## TiInSr2S5 (Cmc2_1)
r²SCAN results
mean Ti spin moment together with the spin it induces in its surroundings: 1 μ_B

## Ge2Sn4SiC (Amm2)
HSE06 results
frequency of the lowest Γ-point optical mode (negative values denote imaginary frequencies): 46.63 1/cm

## NiCsBr3 (P6_3/mmc), (11-20) slab, thickness t = 7.4 Å
HISS results
highest spin magnetic moment among all atomic sites: 1.694 μ_B

## ordered Hf0.5Zr0.5O2 (Pc), complex formed by Sr at the Hf position and Y at the Hf position, modeled as an ordered alloy
r²SCAN results
remark: the host may rearrange around Sr_Hf–Y_Hf(+2); the host may rearrange around Sr_Hf(+2)
binding energy of the complex ((Sr_{Hf}–Y_{Hf})^+2 from Sr_{Hf}^+2 + Y_{Hf}^0, energy cost of separating the pair): 0.19 eV

## BPS4 (I222)
r²SCAN+rVV10 results
bulk modulus B0: 20 GPa

## NiCoMn6 (P-6m2), periodic 1/1 multilayer
MACE-MPA-0 (machine-learned potential) results
bulk modulus B0: 182 GPa

## MgBaGe (P2_13), (110) slab, thickness t = 15.3 Å
r²SCAN results
conduction band minimum below the vacuum level: 2.10 eV

## Al3V2 (C2/m)
revTPSS results
remark: doubtful: it includes the strain energy of another functional's geometry
enthalpy of formation: -0.23 eV atom⁻¹